First-principles data

Within r2SCAN+rVV10, tetragonal Sr2InO3Cl (space group No. 129) is found to have a magnetic moment per formula unit of 0.00 μB.

Within PBEsol, orthorhombic lithium iron nitride Li2FeN2 (space group No. 72) is found to have a magnetic moment per formula unit of 0.00 μB.

1T-titanium(IV) selenide (space group No. 164) was studied in optB88-vdW, where its magnetic moment per formula unit equals 0.00 μB.

orthorhombic lutetium uranium oxide Lu2UO6 (space group No. 71) was studied in r²SCAN, where its magnetic moment per formula unit equals 0.00 μB.

Within r2SCAN+U, La2ZnMnO6 (space group P21/c) is found to have a magnetic moment per formula unit of 0.00 μB.

cubic magnesium cadmium selenide MgCd15Se16 (space group No. 229) was studied in B3LYP, where its magnetic moment per formula unit equals 0.00 μB.

Within LDA, monoclinic Cd5MnSe2Te4 (space group No. 8) (remark: another spin order may be lower) is found to have a magnetic moment per formula unit of 5.00 μB.

Within r2SCAN+U, hexagonal potassium trichloronickelate(II) (space group No. 185) is found to have a magnetic moment per formula unit of 0.00 μB.

tetragonal Ca-Pt-Al compound Ca3Pt4Al7 (space group No. 139) was studied in r²SCAN, where its magnetic moment per formula unit equals 0.00 μB.

rhombohedral scandium iridium oxide Sc6IrO12 (space group No. 148) was studied in PBEsol (remark: other calculations of this phase find no net moment), where its magnetic moment per formula unit equals 3.00 μB.

Within BLYP, HfZrVS6 (space group P3m1) (remark: another spin order may be lower) is found to have a magnetic moment per formula unit of 1.61 μB.

tetragonal sodium zinc oxide Na2Zn2O3 (space group No. 96) was studied in r²SCAN, where its magnetic moment per formula unit equals 0.00 μB.

Ba11Sr4LaO16 (space group I4/mmm) was studied in r2SCAN0, where its magnetic moment per formula unit equals 0.00 μB.

PtNO2F6 (space group Cmmm) was studied in r2SCAN+rVV10, where its magnetic moment per formula unit equals 1.0 μB.

tetragonal Mn2GeSn (space group No. 123) was studied in HSE06 (remark: not the ground state), where its magnetic moment per formula unit equals 6.52 μB.

VMnB4 (space group Pmmm) was studied in PBE (remark: another spin order may be lower), where its magnetic moment per formula unit equals 1.62 μB.